Computed values

Te in dilute solid solution in Ta3W (Immm) was studied in r2SCAN meta-GGA, where its W-site substitutional solution enthalpy of Te equals 0.69 eV, its ΔH_sol(Te on W site) at saturation equals 1.50 eV and its ΔV per Te-for-W substitution equals 4.9 Å³.